Calculated properties

When AlGa2PN2 (I-4m2, #119) is calculated with PET-OMat-S (machine-learned potential), the conventional cell volume (12 atoms) is 167.2 Å³.

When GaCr3 (Pm-3n, #223) is calculated with PBEsol, the unit-cell volume (8 atoms) is 93.91 Å³.

When Al3GeSe2 (P3m1, #156) is calculated with r²SCAN, the unit-cell volume (Z = 1) is 149.4 Å³.

We ran r²SCAN on Li2GeSO2 (Cc) and found that its volume of the unit cell is 314.2 Å³, its number of atoms in the cell is 24 and its volume per atom is 13.09 Å³.

We ran PBEsol on ordered Sn0.1Si0.4Ge0.5 (I-4m2, #119) and found that its unit-cell volume (20 atoms) is 450.8 Å³ and its volume per atom is 22.54 Å³.

We ran r2SCAN+rVV10 on SnHfBa2S6 (P2_1/c, #14) and found that its conventional cell volume is 973.6 Å³ and its number of formula units Z is 4.

We ran r2SCAN+D3(BJ) on RbBaSrO6Br (R3m) and found that its unit cell volume (hexagonal axes) is 507.2 Å³ and its number of formula units Z is 3.

We ran PBEsol on CrCuS2 (R3m, #160) and found that its cell volume (hexagonal axes, 12 atoms) is 188.2 Å³.